compound & symmetry & system & functional & remark & result \\
\hline
monoclinic HfO2 & - & aluminum incorporated on the hafnium sublattice paired with niobium incorporated on the hafnium sublattice & r2SCAN & - & transition level above valence band (+1/0) -0.01 eV; transition level above valence band (0/-1) 3.48 eV; transition level above valence band (-1/-2) 3.94 eV \\
Os2Si3 & Pbcn, #60 & arsenic incorporated on the silicon sublattice, crystallographic site 8d, x/a = 0.13, y/b = 0.4, z/c = 0.4 & r2SCAN with HSE06 band edges & - & transition level above valence band (+1/0) 1.42 eV; transition level below conduction band (+1/0) 0.00 eV \\
A-La2O3 & - & nitrogen incorporated on the oxygen sublattice paired with a vacancy on the oxygen sublattice & HSE06 & the host may rearrange around N_O–v_O(+8); N_O–v_O(+8) may not be converged; N_O–v_O(+7) has rearranged away from the named sites; N_O–v_O(+7) may not be converged; a level of N_O–v_O may be missing & transition level above valence band (+8/+7) 0.53 eV; transition level below conduction band (+8/+7) 4.78 eV \\
orthorhombic O3W & Pbcn, #60 & neodymium incorporated on the tungsten sublattice & r2SCAN with HSE06 band edges & further charges may be stable; 4f levels left out & transition level above valence band (-1/-3) 1.45 eV; transition level below conduction band (-1/-3) 1.43 eV \\
MgAl2SiN4 & I-42m & Si vacancy & HSE06 & - & transition level above valence band (-1/-2) 3.39 eV; transition level below conduction band (-1/-2) 1.10 eV; transition level above valence band (-2/-3) 3.86 eV; transition level below conduction band (-2/-3) 0.63 eV \\
O11Se2V2 & C2/c, #15 & niobium incorporated on the vanadium sublattice & r2SCAN with HSE06 band edges & further charges may be stable & transition level above valence band (+3/0) 1.11 eV; transition level below conduction band (+3/0) 2.62 eV \\
HfO4Zr & Pc, #7 & fluorine incorporated on the oxygen sublattice paired with a vacancy on the oxygen sublattice, ordered alloy & PBE0 & - & transition level above valence band (+3/+2) 4.01 eV; transition level above valence band (+2/+1) 4.06 eV; transition level above valence band (+1/0) 5.33 eV; transition level above valence band (0/-3) 5.48 eV \\
GeLi2O3 & Cmc21, #36 & aluminum incorporated on the germanium sublattice & r2SCAN with HSE06 band edges & - & transition level above valence band (+1/0) 0.56 eV; transition level below conduction band (+1/0) 5.11 eV; transition level above valence band (0/-1) 1.81 eV; transition level below conduction band (0/-1) 3.86 eV \\
coesite (SiO2) & C2/c & Al on Si's site, site 8f at 0.22 0.41 0.46 & HSE06 & further charges may be stable & transition level above valence band (0/-1) 1.19 eV; transition level below conduction band (0/-1) 6.51 eV \\
La2MoO6 & I41/acd, #142 & molybdenum self-interstitial & r2SCAN with HSE06 band edges & - & transition level above valence band (0/-1) 3.57 eV; transition level below conduction band (0/-1) 0.43 eV \\
Ac2Cs2Se6Zr & C2/m, #12 & actinium-on-zirconium antisite defect & HSE06 & further charges may be stable & transition level above valence band (+1/-1) 0.10 eV; transition level below conduction band (+1/-1) 2.59 eV \\
ZnTe & F-43m & H on Te's site & HSE06 & - & transition level above valence band (+1/-1) 1.48 eV; transition level below conduction band (+1/-1) 0.84 eV; transition level above valence band (-1/-2) 2.00 eV; transition level below conduction band (-1/-2) 0.32 eV \\
SrTe3O8 & P42/m & F on O's site, site 8k at 0.19 0.59 0.19 & r2SCAN with HSE06 band edges & - & transition level above valence band (+1/-1) 2.42 eV; transition level below conduction band (+1/-1) 1.30 eV \\
AsCs3S4 & Pnma, #62 & nitrogen incorporated on the sulfur sublattice, on the 4c site with fractional coordinates (0.21, 0.25, 0.75) & HSE06 & - & transition level above valence band (+2/+1) 0.27 eV; transition level below conduction band (+2/+1) 3.21 eV; transition level above valence band (+1/0) 1.07 eV; transition level below conduction band (+1/0) 2.40 eV; transition level above valence band (0/-1) 2.22 eV; transition level below conduction band (0/-1) 1.25 eV \\
MoO3 & P63/m, #176 & tantalum incorporated on the molybdenum sublattice & r2SCAN with HSE06 band edges & - & transition level above valence band (+2/+1) 1.24 eV; transition level below conduction band (+2/+1) 3.08 eV; transition level above valence band (+1/0) 1.68 eV; transition level below conduction band (+1/0) 2.64 eV; transition level above valence band (0/-1) 1.96 eV; transition level below conduction band (0/-1) 2.37 eV \\
MgP2Si & Pna21, #33 & vacancy on the silicon sublattice & r2SCAN with HSE06 band edges & further charges may be stable & transition level above valence band (-3/-4) 2.27 eV; transition level below conduction band (-3/-4) 0.28 eV \\